First-principles data

According to r²SCAN+rVV10 shifted to the HSE06 gap, C6H2N10O10 [P21/c] has an energy at which direct absorption first reaches 1 per micrometre of 4.29 eV, a theoretical absorption onset energy minus bandgap of 0.49 eV, an energy at which direct absorption first reaches 10 per micrometre of 4.33 eV, an absorption coefficient at 589 nm from direct transitions of 0.00 per μm and an ideal solar cell efficiency η (thickness L = 0.5 μm, direct absorption) of 0.0 %.

According to r2SCAN, Li8PbO6 [R-3] has a formation enthalpy of -1.85 eV/atom.

According to r2SCAN, Cs2S2O6 (cesium dithionate) [P63mc] has a ratio of bulk to shear moduli (K/G) of 1.78, a longitudinal sound velocity of 2.72 km s⁻¹, a vt of 1.54 km s⁻¹, an average sound velocity of 1.72 km s⁻¹, a Debye temperature of 187 K and a κ_min of 0.43 W/m-K. In experiments on Cs2S2O6 (P63mc), the Debye temperature is 180.2 K (hexagonal, 293 K, from elastic constants, Hill average of room-temperature constants). In experiments on Cs2S2O6 (hexagonal), the longitudinal speed of sound is 2.681 km/s (293 K, Hill average of single-crystal constants, optical) and the transverse speed of sound is 1.479 km/s (293 K, Hill average of single-crystal constants, optical).

According to LDA, GaNiZr4 [P4/mcc] (at 9 GPa) has a theoretical band gap Eg of 0.00 eV.

According to r²SCAN + SOC, holes in the valence band of CsAlF4·2H2O [C2/c] (remark: The holes are so heavy that they may hop rather than move in bands, which the calculation assumes) has a largest ratio of power factor to scattering time at 300 K of 5.1 ×10¹⁰ W/(m K² s), a largest ratio of power factor to scattering time at 600 K of 5.5 ×10¹⁰ W/(m K² s) and a largest ratio of power factor to scattering time at 900 K of 5.7 ×10¹⁰ W/(m K² s).

According to HSE06, C17H12BrNO [P-1] has a theoretical band gap Eg of 3.52 eV.

According to r²SCAN+rVV10 shifted to the HSE06 gap, Na2PbTcCl8 [P2/m] has a theoretical absorption onset energy minus bandgap of 0.05 eV, an energy at which direct absorption first reaches 10 per micrometre of 2.93 eV, an absorption coefficient at 589 nm from direct transitions of 4.8 per μm and an ideal solar cell efficiency η (thickness L = 0.5 μm, direct absorption) of 24.0 %.

According to r2SCAN, MoNb2Ta [Pmmm] (fixed Nb2WMo cell) has a softest optical mode frequency at q = 0 (negative if unstable) of 158.0 cm-1.

According to r2SCAN, Ag2MgSc [Fm-3m] has a position of the reflectivity dip of 400 nm and a reflectance at the local minimum of the reflection spectrum of 34 %.

According to r²SCAN+rVV10 with HSE06 band edges, F_{Te} in skippenite (Bi2Se2Te) has a ZPL (h⁺ capture at q = -1) of 0.65 eV, a reorganization energy for hole capture by the q = -1 defect of 0.35 eV, an avg. phonon energy (h⁺ capture at q = -1) of 12 meV, a lower-bound estimate of the Huang–Rhys parameter S for hole trapping in charge state -1 of 28.9 and a classical NMP hole-capture barrier (initial charge state -1) of 0.07 eV.

At the r2SCAN level, F7K2RbZr [Cm] shows a Rb 4p orbital occupancy per atom of 6.0, an occupied Rb 4p band centre relative to the VBM of -6.91 eV, a K 3p orbital occupancy per atom of 6.0, an occupied K 3p band centre relative to the VBM of -9.35 eV, a Zr 4d orbital occupancy per atom of 1.5 and an occupied Zr 4d band centre relative to the VBM of -2.31 eV.

At the SevenNet-l3i5 (machine-learned potential) level, ordered Ti0.8Zr0.2 [I4/m] (remark: doubtful: it relaxed to a cell whose proportions differ from the given one's by over 8%) shows a softest optical mode frequency at q = 0 (negative if unstable) of 98.54 cm-1.

At the r2SCAN level, Au2Rh3Th [P-3m1] shows a formation enthalpy of -0.48 eV/atom.

At the r²SCAN+rVV10 level, OSe3Te [P1] shows a hole effective mass at 11° from [1−11] of 1.0 m_e, a hole effective mass at 20° from [1−1−1] of 1.7 m_e and a hole effective mass mh* at 25° from [100] of 3.9 m_e.

At the r²SCAN + SOC level, Mo2NiPd6 [Fmmm] shows a spin magnetisation of 0.11 T.

At the r2SCAN level, Ge4Ru3W [R3] shows a softest optical mode frequency at q = 0 (negative if unstable) of 99.24 cm-1.

At the r²SCAN+rVV10 level, CaLa2Se4 [P2/m] shows an energy above the hull (EAH) of 125 meV/atom, an E_coh of 5.29 eV/atom and a mass density of 4.80 g/cc.

According to r2SCAN, Sc5Si4 [Pnma] has a formation enthalpy of -0.82 eV/atom.

At the r²SCAN+rVV10 level, Cl2Nd2O8Zr3 [Pbcn] shows a mass density of 5.28 g/cc and an E_hull (compound itself excluded from the hull) of 117 meV/atom.

At the LDA level, WSBr4 [P-1] (on the lattice of WSCl4) shows a theoretical band gap Eg of 0.77 eV.

At the r2SCAN level, AsCa2O7V [Cm] (remark: signs depend on the cell's orientation) shows an electro-optic coefficient r53 of -0.24 pm/V, an electro-optic coefficient r33 of -0.20 pm/V, an electro-optic coefficient r31 of -0.17 pm/V and an electro-optic coefficient r21 of 0.11 pm/V.

According to r²SCAN+rVV10, AgBa2InTe5 [Cmc21] has an energy above the hull (EAH) of 81 meV/atom, an E_coh of 3.57 eV/atom, a mass density of 5.64 g/cc and a SOC-corrected formation energy of -1.031 eV/atom.

At the r²SCAN+rVV10 with HSE06 band edges level, interstitial Cu in Sn(PF6)F [P1] (remark: further charges may be stable) shows a (2+/3+) charge transition level above the VBM of 0.52 eV, a (2+/3+) charge transition level below the CBM of 5.72 eV, a (+/2+) charge transition level above the VBM of 1.53 eV, a (+/2+) charge transition level below the CBM of 4.72 eV, a (-/+) charge transition level above the VBM of 4.28 eV and a (-/+) charge transition level below the CBM of 1.96 eV.

At the r²SCAN+rVV10 level, AlCl6NS2 [P21/m] shows a mh* (∥ b) of 4.7 m_e, a hole effective mass mh* at 10° from [100] of 6.1 m_e and a m* of holes at 10° from the normal to (001) of 23 m_e.